Computed values

compound & space group & theory & result \\
\hline
NbZrCN & P4/mmm & DFT-PBEsol & cell volume 45.51 Å³; number of atoms in the cell 4; volume per atom 11.38 Å³ \\
Cu$_{9}$NTe$_{3}$ & Pm$\bar{3}$m & DFT-r2SCAN & cell volume (Z = 1) 205.4 Å³ \\
Co5Si3 & P63/mcm & DFT-r2SCAN & cell volume 174.9 Å³; number of formula units Z 2 \\
CBrAs & R3m & r2SCAN+D3(BJ) & cell volume (hexagonal axes) 268.1 Å³; number of formula units Z 3; volume per atom 29.79 Å³ \\
ScPd$_{5}$Sb & P4/mmm & SevenNet-l3i5 (machine-learned potential) & cell volume 123.4 Å³; number of formula units Z 1 \\
TiFeCoGa & F-43m & DFT-PBE & cell volume 196.2 Å³; number of atoms in the cell 16; volume per atom 12.26 Å³ \\
LaPd$_{3}$Au$_{2}$ & P6/mmm & OFR2 & cell volume 114.2 Å³; number of atoms in the cell 6; volume per atom 19.03 Å³ \\
CuGa$_{2}$RhS$_{5}$ & P1 & r2SCAN+rVV10 & cell volume (45 atoms) 852.3 Å³ \\